DFT results

Calculations on V3Si2 (space group P4/mbm) with r²SCAN yield a mean Bader effective charge QB of V of 0.77 e and a mean Bader effective charge QB of Si of -1.16 e.

With r²SCAN+rVV10, we obtain for Ba2MnSe3 (space group Cmcm) a mean Bader effective charge QB of Ba of 1.45 e, a mean Bader effective charge QB of Mn of 0.99 e and a mean Bader effective charge QB of Se of -1.30 e.

Calculations on HfMoSb4 (space group Cm) with r²SCAN yield a mean Bader effective charge QB of Hf of 1.45 e, a mean Bader effective charge QB of Mo of 0.37 e and a mean Bader effective charge QB of Sb of -0.46 e.

With r²SCAN, we obtain for Na4P4O8N4H4·2H2O (space group C2/c) a mean Bader effective charge QB of Na of 0.90 e, a mean Bader effective charge QB of P of 3.77 e, a mean Bader effective charge QB of O of -1.52 e, a mean Bader effective charge QB of N of -1.98 e and a mean Bader effective charge QB of H of 0.55 e.

Calculations on TiSi2O6 (space group Pbca) with r²SCAN yield a mean Bader effective charge QB of Ti of 2.36 e, a mean Bader effective charge QB of Si of 3.35 e and a mean Bader effective charge QB of O of -1.51 e.

Calculations on KScUSe5 (space group Cmcm) with r²SCAN+rVV10 yield a mean Bader effective charge QB of K of 0.82 e, a mean Bader effective charge QB of Sc of 1.80 e, a mean Bader effective charge QB of U of 1.94 e and a mean Bader effective charge QB of Se of -0.91 e.

Calculations on ScHCl2 (space group P6_3/mmc) with r²SCAN+rVV10 yield a mean Bader effective charge QB of Sc of 1.90 e, a mean Bader effective charge QB of H of -0.56 e and a mean Bader effective charge QB of Cl of -0.67 e.

With r²SCAN, we obtain for Ba2AgZn3 (space group Fmmm) a mean Bader effective charge QB of Ba of 1.19 e, a mean Bader effective charge QB of Ag of -0.83 e and a mean Bader effective charge QB of Zn of -0.52 e.

Calculations on TiP4O12 (space group C2/c) with r²SCAN yield a mean Bader effective charge QB of Ti of 2.48 e, a mean Bader effective charge QB of P of 3.88 e and a mean Bader effective charge QB of O of -1.50 e.

With r²SCAN, we obtain for La2CuTiS5 (space group Cmc2_1) a mean Bader effective charge QB of La of 1.90 e, a mean Bader effective charge QB of Cu of 0.49 e, a mean Bader effective charge QB of Ti of 1.67 e and a mean Bader effective charge QB of S of -1.19 e.

Calculations on Ca2ZnN (space group Cmcm) with r²SCAN yield a mean Bader effective charge QB of Ca of 1.37 e, a mean Bader effective charge QB of Zn of -0.73 e and a mean Bader effective charge QB of N of -2.02 e.

With r²SCAN, we obtain for Cs2Pb(SO4)2 (space group R-3m) a mean Bader effective charge QB of Cs of 0.90 e, a mean Bader effective charge QB of Pb of 1.59 e, a mean Bader effective charge QB of S of 4.04 e and a mean Bader effective charge QB of O of -1.43 e.

With r²SCAN, we obtain for RaZn2As2 (space group I4/mmm) a mean Bader effective charge QB of Ra of 1.42 e, a mean Bader effective charge QB of Zn of 0.54 e and a mean Bader effective charge QB of As of -1.24 e.

With r²SCAN, we obtain for EuFe2B6 (space group Immm) a mean Bader effective charge QB of Eu of 1.37 e, a mean Bader effective charge QB of Fe of 0.55 e and a mean Bader effective charge QB of B of -0.41 e.

With r²SCAN+U, we obtain for BiCrSnO6 (space group P4_2nm) a mean Bader effective charge QB of Bi of 2.65 e, a mean Bader effective charge QB of Cr of 1.95 e, a mean Bader effective charge QB of Sn of 2.61 e and a mean Bader effective charge QB of O of -1.20 e.

With r²SCAN+rVV10, we obtain for Ba4Pt2I (space group R-3m) a mean Bader effective charge QB of Ba of 1.06 e, a mean Bader effective charge QB of Pt of -1.70 e and a mean Bader effective charge QB of I of -0.83 e.

Calculations on CdTcF6 (space group R-3) with r²SCAN yield a mean Bader effective charge QB of Cd of 1.58 e, a mean Bader effective charge QB of Tc of 2.45 e and a mean Bader effective charge QB of F of -0.67 e.

With r²SCAN, we obtain for Ca2MnAs2 (space group Cmc2_1) a mean Bader effective charge QB of Ca of 1.43 e, a mean Bader effective charge QB of Mn of 0.73 e and a mean Bader effective charge QB of As of -1.79 e.

Calculations on BaAu2SnGe (space group P4/nmm) with r²SCAN yield a mean Bader effective charge QB of Ba of 1.31 e, a mean Bader effective charge QB of Au of -0.87 e, a mean Bader effective charge QB of Sn of 0.31 e and a mean Bader effective charge QB of Ge of 0.12 e.

With r²SCAN, we obtain for CsOsO3N (space group Pnma) a mean Bader effective charge QB of Cs of 0.93 e, a mean Bader effective charge QB of Os of 2.53 e, a mean Bader effective charge QB of O of -0.90 e and a mean Bader effective charge QB of N of -0.77 e.

With r²SCAN, we obtain for LiGd2IrO6 (space group P2_1/c) a mean Bader effective charge QB of Li of 0.90 e, a mean Bader effective charge QB of Gd of 2.18 e, a mean Bader effective charge QB of Ir of 1.94 e and a mean Bader effective charge QB of O of -1.20 e.

With r²SCAN+rVV10, we obtain for La2MgAlSe5 (space group Cmc2_1) a mean Bader effective charge QB of La of 1.71 e, a mean Bader effective charge QB of Mg of 1.68 e, a mean Bader effective charge QB of Al of 2.21 e and a mean Bader effective charge QB of Se of -1.46 e.

Calculations on Ni3RhPt2 (space group P4/mmm) with r²SCAN yield a mean Bader effective charge QB of Ni of 0.35 e, a mean Bader effective charge QB of Rh of -0.20 e and a mean Bader effective charge QB of Pt of -0.43 e.

With r²SCAN, we obtain for PuAlB4 (space group Pbam) a mean Bader effective charge QB of Pu of 1.37 e, a mean Bader effective charge QB of Al of 2.17 e and a mean Bader effective charge QB of B of -0.88 e.